Calculated properties

## BaAuZn2Ge (I4mm)
DFT-r2SCAN results
conventional cell volume (10 atoms): 219.8 Å³
volume per atom: 21.98 Å³

## ilmenite-type zinc metasilicate (R-3)
DFT-PBE results
conventional cell volume (hexagonal axes): 280.4 Å³
number of atoms in the cell: 30
volume per atom: 9.347 Å³

## Pd3Ag2Bi (Cmmm)
DFT-PBEsol results
conventional cell volume (12 atoms): 202.1 Å³

## Ca2NiPaO6 (C2/m)
r²SCAN+U results
conventional cell volume: 257.2 Å³
number of formula units Z: 2